First-principles data

## Fe7Ni (Im-3m)
r2SCAN meta-GGA results
crystallographic density D_x: 8.04 g/cm³
energy above the lowest-energy combination of other phases: 2 meV per atom
energy of cohesion: 4.71 eV/atom
total DOS at the Fermi energy: 0.30 per eV per atom

## Cl₂F₂Ta (Immm, No. 71)
r²SCAN+rVV10 results
electron effective mass along the c axis: 2.9 m_e
electron effective mass along b: 3.9 m_e
conduction-band effective mass along a: 7.8 m_e

## InPuS₄Tl₂ (P2/m, No. 10)
r²SCAN+rVV10 results
ΔE_f: -1.1 eV/atom

## Zn₀.₈₇₅Cd₀.₁₂₅GeP₂ (I4̄2d, No. 122), chemically disordered alloy
r2SCAN meta-GGA results
mixing enthalpy: 5.1 meV per atom
mixing enthalpy interaction parameter: 0.188 eV per shared site
crystallographic density D_x: 4.23 g/cm³
unit-cell volume increase over the Vegard value: 0.0 %